Computed values

## cubic Ta3Fe3N [#227]
r2SCAN+SOC results
spin magnetization: 0.88 T

## MnRh4AuGa2 [P4/mmm]
r2SCAN+SOC results
spin magnetization: 0.57 T

## Fe(NO3)3·5H2O [P-1]
r2SCAN+SOC results
spin magnetization: 0.23 T

## W2MnB2 [Immm]
r2SCAN+SOC results
spin magnetization: 0.45 T

## cubic Zr2FeCo [#225]
r2SCAN+SOC results
spin magnetization: 0.22 T

## tetragonal ZrNbNi2Ge4 [#99]
r2SCAN+SOC results
spin magnetization: 0.13 T